Calculated properties

Formula, Symmetry, Case, Functional, Remark, Result
CaNbSbO₆, "P3̄1c, No. 163", -, r²SCAN, -, occupation n_2p per O atom 5.0; occupied O 2p band center relative to the valence band maximum -1.77 eV
Al₅AsSe₄, "Immm, No. 71", -, r²SCAN, -, calculated band gap 0.0 eV
LaYV₂O₈, "I4̄m2, No. 119", -, r²SCAN, -, average Bader volume of La 17.2 Å3; average Bader volume of Y 12.5 Å3; average Bader volume of V 7.5 Å3; average Bader volume of O 15.8 Å3
Ba₃Sc₄O₉, "R3̄m, No. 166", -, r²SCAN, -, bulk modulus of elasticity 131 GPa
La₃ZnIn₂, "P3̄m1, No. 164", -, LDA, doubtful: it includes the strain energy of another functional's geometry, ΔH_f -0.4 eV per atom
RbGd₂AgS₄, "Cmcm, No. 63", -, r²SCAN+rVV10, -, energy above the hull (EAH) 13 meV per atom; cohesive energy (E_coh) 4.95 eV per atom; theoretical density 5.33 g cm⁻³
β-Ga2O3, C2/m, Ca on Ga's site next to Li on Ga's site, r²SCAN, -, (0/1−) defect level above the top of the valence band 0.74 eV; (1−/2−) defect level above the top of the valence band 1.15 eV; (2−/3−) defect level above the top of the valence band 1.78 eV
Zn0.5625Mg0.4375S/Zn0.5Cd0.125Mg0.375S0.75Se0.125Te0.125 on GaAs(001), -, -, HSE06 + SOC, -, ΔE_c (Zn₀.₅Cd₀.₁₂₅Mg₀.₃₇₅S₀.₇₅Se₀.₁₂₅Te₀.₁₂₅ relative to Zn₀.₅₆₂₅Mg₀.₄₃₇₅S) -0.328 eV; ΔE_v (Zn₀.₅₆₂₅Mg₀.₄₃₇₅S relative to Zn₀.₅Cd₀.₁₂₅Mg₀.₃₇₅S₀.₇₅Se₀.₁₂₅Te₀.₁₂₅) -0.593 eV; calculated energy gap of Zn₀.₅₆₂₅Mg₀.₄₃₇₅S 3.58 eV; calculated energy gap of Zn₀.₅Cd₀.₁₂₅Mg₀.₃₇₅S₀.₇₅Se₀.₁₂₅Te₀.₁₂₅ 2.66 eV
SbGa₃Se₆, "P2₁/m, No. 11", -, vdW-DF-C09, doubtful: it includes the strain energy of another functional's geometry, ΔH_f -0.4 eV per atom
hexagonal Tc(101̄0)/cubic SnTe(100) interface, -, -, r²SCAN+rVV10, this method failed a lab check: work of separation, work of separation (WoS) 2.31 J/m^2
Al₅O₆(NO₂)(OH)₂, "P1̄, No. 2", -, r²SCAN+rVV10, -, volume per atom 9 Å3/atom
TiGe₂/α-Ga₂O₃(0001) contact, -, -, r²SCAN, -, interfacial energy per unit area (γ_int) -2.12 J/m^2
XeC₂O₄F₂, "C2/m, No. 12", -3% biaxial strain parallel to (100), HSE06+BSE, -, ground-state direct-exciton binding energy 3.896 eV
K₃TlCe₂Se₆, "C2/m, No. 12", -, r²SCAN+rVV10, -, energy above the hull (EAH) 23 meV per atom; cohesive energy (E_coh) 4.10 eV per atom; theoretical density 4.83 g cm⁻³; formation energy per atom including spin-orbit coupling -1.592 eV per atom
rubidium dichromate, "C2/c, No. 15", hole carriers, HSE06 + SOC, "The holes are so heavy that they may hop rather than move in bands, which the calculation assumes", 900 K Seebeck coefficient when doped to 1e+18 carriers per cubic centimeter 867 μV K⁻¹; 900 K Seebeck coefficient when doped to 1e+19 carriers per cubic centimeter 669 μV K⁻¹; 900 K Seebeck coefficient when doped to 1e+20 carriers per cubic centimeter 470 μV K⁻¹; 900 K Seebeck coefficient when doped to 1e+21 carriers per cubic centimeter 271 μV K⁻¹
FeSi-type ruthenium monosilicide, "P2₁3, No. 198", mobile electrons, HSE06 + SOC, -, 600 K Seebeck coefficient when doped to 1e+18 carriers per cubic centimeter -154 μV K⁻¹; 600 K Seebeck coefficient when doped to 1e+19 carriers per cubic centimeter -578 μV K⁻¹; 600 K Seebeck coefficient when doped to 1e+20 carriers per cubic centimeter -436 μV K⁻¹; 600 K Seebeck coefficient when doped to 1e+21 carriers per cubic centimeter -237 μV K⁻¹
YScAl2O3N2, Cmcm, -, r²SCAN, -, ΔH_f -2.7 eV per atom
V₃Mn₂Ni, "P4/mmm, No. 123", -, r²SCAN + SOC, -, Ni orbital moment for magnetization along the a axis 0.019 μB
Na₅HF₄, "C2/m, No. 12", -0.5% biaxial strain parallel to (010), HSE, -, calculated band gap 5.7 eV
ReO3-type scandium fluoride, -, structure relaxed at the r²SCAN level, G₀W₀@r²SCAN, -, calculated band gap 11.7 eV
cubic barium yttrium tantalate, -, mobile electrons, HSE06 + SOC, -, 600 K Seebeck coefficient when doped to 1e+18 carriers per cubic centimeter -660 μV K⁻¹; 600 K Seebeck coefficient when doped to 1e+19 carriers per cubic centimeter -463 μV K⁻¹; 600 K Seebeck coefficient when doped to 1e+20 carriers per cubic centimeter -273 μV K⁻¹; 600 K Seebeck coefficient when doped to 1e+21 carriers per cubic centimeter -119 μV K⁻¹
PdPb2, I4/mcm, -, r²SCAN, -, cohesive energy 3.46 eV per atom
hexagonal Zr₂InN(0001)/cubic PbS(111) interface, -, -, r²SCAN+rVV10, this method failed a lab check: work of separation, work of separation (WoS) 1.67 J/m^2
ScFe₂Ga, "Pmma, No. 51", -, r²SCAN, -, interband ε_2 at 0.5 eV 60; interband ε_2 at 0.75 eV 46; interband ε_2 at 1 eV 37; interband ε_2 at 1.25 eV 27; interband ε_2 at 1.5 eV 26; interband ε_2 at 2 eV 19